Simulation summary

r2SCAN meta-GGA predicts that tetragonal Al2CuAgS4 (I-42m, tetragonal) has a mean LO phonon frequency ωLO of 51 meV.
r2SCAN meta-GGA predicts that orthorhombic Mg2BaO3 (Immm, orthorhombic) has a mean LO phonon frequency ωLO of 56 meV.
r2SCAN meta-GGA predicts that tialite (TiAl2O5) has a mean LO phonon frequency ωLO of 93 meV.
r2SCAN meta-GGA predicts that triclinic RhSi3P2 (P1, triclinic) has a mean LO phonon frequency ωLO of 40 meV.
r2SCAN meta-GGA predicts that LiB13C2 (Imma) has a mean LO phonon frequency ωLO of 28 meV.
r2SCAN meta-GGA predicts that rhombohedral MoTeO6 (R-3, rhombohedral) has a mean LO phonon frequency ωLO of 79 meV.
r²SCAN+rVV10 and r²SCAN gives BaIn2Te4 (I422) a mean LO phonon frequency ωLO of 17 meV.
r²SCAN+rVV10 and r²SCAN predicts that AlTe (P63/mmc) has a mean LO phonon frequency ωLO of 36 meV.
r²SCAN+rVV10 and r²SCAN predicts that monoclinic ordered GeSe0.5S1.5 (Cm, monoclinic) has a mean LO phonon frequency ωLO of 42 meV.
r2SCAN meta-GGA gives SrScS2F (P4/mmm) a mean LO phonon frequency ωLO of 38 meV.
r²SCAN+rVV10 and r²SCAN predicts that hexagonal AgCaSb (P63mc, hexagonal) has a mean LO phonon frequency ωLO of 21 meV.
r²SCAN+rVV10 and r²SCAN gives stibioclaudetite (SbAsO3) a mean LO phonon frequency ωLO of 54 meV.